Calculated properties

## AlSiZn3 (P63mc)
PET-OMat-S (machine-learned potential) results
remark: doubtful: it relaxed to a cell whose proportions differ from the given one's by over 8%
elastic tensor component C11: 84.69 GPa
elastic tensor component C12: 86.40 GPa
elastic tensor component C13: 53.00 GPa
elastic tensor component C33: 92.95 GPa
elastic tensor component C44: 6.66 GPa